1. monoclinic PtBi<sub>3</sub>Ge<sub>2</sub>O<sub>11</sub> (Pc, #7): DFT-r2SCAN volume of the unit cell (68 atoms) 794.9 Å³, volume per atom 11.69 Å³
2. rock-salt NaBr (Fm-3m): PW91 cell volume (Z = 4) 221.2 Å³
3. monoclinic GaCuY<sub>2</sub> (P2<sub>1</sub>/m, #11): DFT-r2SCAN unit cell volume (Z = 2) 182.5 Å³, volume per atom 22.81 Å³
4. Hg2Zn5S6Te (R3m): Stillinger-Weber (force field) unit cell volume (hexagonal axes) 949.1 Å³, number of atoms in the cell 42, volume per atom 22.60 Å³
5. HgIn2Se4 (I-4): DFT-r2SCAN unit-cell volume 411.6 Å³, number of atoms in the cell 14
6. orthorhombic barium hydride (Pnma, #62): CHGNet 0.3.0 (machine-learned potential) conventional cell volume 225.5 Å³, number of formula units Z 4
7. MnI2 (P-3m1): DFT-PBE volume of the unit cell (3 atoms) 115.9 Å³
8. hexagonal Nb<sub>5</sub>TaN<sub>6</sub> (P-62m, #189): DFT-HSE06 conventional cell volume (12 atoms) 125.5 Å³, volume per atom 10.46 Å³
9. rhombohedral Al<sub>2</sub>Ga<sub>2</sub>B<sub>3</sub>As<sub>7</sub> (R3m, #160): PET-OMAD-S (machine-learned potential) cell volume V (hexagonal axes, Z = 3) 785.3 Å³
10. L10 CuAu (P4/mmm, #123): EAM (force field) (remark: doubtful: it relaxed to a cell whose proportions differ from the given one's by over 8%) volume of the unit cell 28.22 Å³, number of formula units Z 1, volume per atom 14.11 Å³
11. LiMg7 (P-6m2): DFT-r2SCAN cell volume 177.2 Å³, number of formula units Z 1, volume per atom 22.15 Å³
12. orthorhombic silicon monotelluride (Cmc2<sub>1</sub>, #36): r²SCAN+D4 unit cell volume (Z = 4) 231.6 Å³
13. orthorhombic ZrHf<sub>3</sub>S<sub>8</sub> (Pmm2, #25): DFT-PBEsol cell volume 237.0 Å³, number of formula units Z 1
14. MgYPdAu (F-43m): LAK cell volume V 331.6 Å³, number of formula units Z 4, volume per atom 20.73 Å³
15. Mn3FeCo10 (Pm): MACE-MPA-0 (machine-learned potential) conventional cell volume (14 atoms) 151.6 Å³
16. zircon-type cerium(IV) silicate: DFT-r2SCAN volume of the conventional unit cell 305.0 Å³, number of formula units Z 4
17. tetragonal Y<sub>2</sub>K<sub>2</sub>As<sub>2</sub>O (I4/mmm, #139): DFT-r2SCAN cell volume V (14 atoms) 368.1 Å³
18. Pt4GeSi (C2/m): optB86b-vdW unit cell volume 194.4 Å³, number of atoms in the cell 12
19. monoclinic SnBePSb (Cc, #9): PBE0 unit cell volume (Z = 4) 373.5 Å³, volume per atom 23.34 Å³
20. In2GaSb3 (I-4m2): DFT-PBEsol conventional cell volume (Z = 2) 390.8 Å³
21. monoclinic ordered Mg<sub>0.25</sub>Zn<sub>0.75</sub>Se<sub>0.125</sub>S<sub>0.125</sub>Te<sub>0.75</sub> (Cm, #8): DFT-HSE06 unit cell volume 891.7 Å³, number of atoms in the cell 32
22. rock-salt GaAs (Fm-3m): MS-B86bl cell volume (8 atoms) 149.8 Å³
23. trigonal PbAs<sub>2</sub>O<sub>6</sub> (P-31m, #162): SevenNet-l3i5 (machine-learned potential) unit cell volume 119.3 Å³, number of formula units Z 1, volume per atom 13.26 Å³
24. Ni2FeAl (Fm-3m): DFT-PBEsol unit cell volume (Z = 4) 181.9 Å³
25. orthorhombic AgNa<sub>2</sub>F<sub>3</sub> (Immm, #71): SevenNet-l3i5+D3(BJ) (machine-learned potential) cell volume (12 atoms) 162.2 Å³
26. tetragonal In<sub>2</sub>CuMn (P4/mmm, #123): HISS (remark: doubtful: it relaxed to a cell whose proportions differ from the given one's by over 8%) volume of the unit cell (4 atoms) 75.70 Å³
27. monoclinic Pd<sub>2</sub>IrMo (P2/m, #10): DFT-r2SCAN unit cell volume (8 atoms) 118.7 Å³, volume per atom 14.84 Å³
28. tetragonal AlSrP (P4/nmm, #129): SevenNet-l3i5 (machine-learned potential) cell volume V 159.8 Å³, number of atoms in the cell 6
29. triclinic C<sub>11</sub>H<sub>15</sub>N<sub>3</sub>OS (P-1, #2): r²SCAN+rVV10 cell volume (Z = 2) 569.2 Å³, volume per atom 9.180 Å³
30. Be2GaPN4 (I-4): DFT-HSE06 conventional cell volume 136.6 Å³, number of formula units Z 2
31. V2MoRu (Fm-3m): DFT-HSE06 unit-cell volume 216.7 Å³, number of atoms in the cell 16
32. cubic indium phosphide (F-43m, #216): PBE+D3(BJ) conventional cell volume (Z = 4) 207.6 Å³